Calculated properties

monoclinic PdGeS3 (space group No. 12), Ge_Pd center, at the allowed chemical potentials that minimize its formation energy by r2SCAN+rVV10 with HSE06 band edges (remark: further charges may be stable) -> formation energy E_f of the defect with charge +2 for a Fermi level at the top of the valence band -0.34 eV, formation energy E_f of the defect with charge +1 for a Fermi level at the top of the valence band -0.26 eV, formation energy E_f of the defect with charge 0 for a Fermi level at the top of the valence band 0.60 eV
orthorhombic ordered Nb3Sn0.75Ge0.25 (space group No. 47) by DFT (r2SCAN) -> Fermi-level density of states g(E_F) in the presence of SOC 1.36 per eV per atom
tetragonal intermetallic TiIrRhIn (space group No. 119), (001) in-plane biaxial strain of +0.5% by DFT (PBEsol) -> theoretical bandgap energy 0.0 eV
CoIr (space group P-6m2) by DFT (r2SCAN) -> electronic DOS at the Fermi energy 0.72 per eV per atom
cubic intermetallic CuAu7 (space group No. 225) by DFT (r2SCAN) -> ε_2^inter(0.5 eV) 16, ε_2^inter(0.75 eV) 4.5, ε_2^inter(1 eV) 1.9, ε_2^inter(1.25 eV) 0.88, ε_2^inter(1.5 eV) 0.49, ε_2^inter(2 eV) 2.7
LaNiRhGa2 (space group P4/nmm) by DFT (r2SCAN) -> NN Ni–Ga separation 2.40 Å, NN Rh–Ga separation 2.52 Å, NN La–Ni separation 3.19 Å
monoclinic strontium silver bismuth oxide (Sr2AgBiO6) (space group No. 14) by DFT (r2SCAN) -> volume 15 Å^3/atom
zircon gadolinium orthovanadate, oxygen 1s core state by hybrid DFT (HSE06) -> E_B measured from E_VBM 526.33 eV